First-principles data

zinc-blende indium arsenide / r2SCAN+rVV10 / volume of the conventional unit cell 225.2 Å³ / number of atoms in the cell 8 / volume per atom 28.15 Å³
Ba4Bi2O (I4/mmm) / r²SCAN / cell volume V (Z = 2) 526.0 Å³
Ta2Cr3NbC6 (Pmmm) / PET-OMat-S (machine-learned potential) / volume of the unit cell 123.6 Å³ / number of formula units Z 1 / volume per atom 10.30 Å³
selenium dioxide (P43212) / PBE / conventional cell volume 199.6 Å³ / number of formula units Z 4
Li3As11 (Cm) / r²SCAN / unit cell volume 696.6 Å³ / number of atoms in the cell 28 / volume per atom 24.88 Å³
GeSn4C (Imm2) / PBE / conventional cell volume 323.4 Å³ / number of atoms in the cell 12 / volume per atom 26.95 Å³
Cs2LiCu5Se6 (P42/nnm) / r²SCAN / unit cell volume 648.8 Å³ / number of formula units Z 2 / volume per atom 23.17 Å³
tetragonal scheelite BiVO4 (I41/a) / r2SCAN+D4 / volume of the conventional unit cell (Z = 4) 302.4 Å³